First-principles data

crystal  symmetry  system  method  surface ionization energy [eV]
CdIn4As4Se  R3m  (11-20) surface  r2SCAN+rVV10  5.2
AlGa4InSb6  Cm, #8  (010) slab, 6.5 Å film  MS0  5.1
BaY2NiO5  Immm  (010) surface  r2SCAN+U  5.5
GaY3O6  Cmc2_1, #36  (110) slab, terminated by O over Y, from the bulk band edges  r²SCAN  5.6
SiGe  P-6m2  (0001) surface, 19.3 Å film, hydrogen-capped  LDA  4.4
NaAuI3  C2/m  (010) surface, 8.1 Å film  WC  6.3